Q: What does r²SCAN+rVV10 give for Cs2KGdAt6 (Fm-3m)?
A: The spontaneous magnetization is 0.15 T.

Q: What does DFT-r2SCAN give for Ba5CaMg3 (P63/mcm)?
A: The spontaneous magnetization is 0.025 T and the spin polarization at EF is -12 %.

Q: What does DFT-r2SCAN give for La2GaAl (Amm2)?
A: The spontaneous magnetization is 0.035 T and the spin polarization at EF is 43 %.

Task: estimate the r²SCAN+rVV10 result for C2H14Cl2CuN10O14 (P-1).
Answer: spontaneous magnetization 0.029 T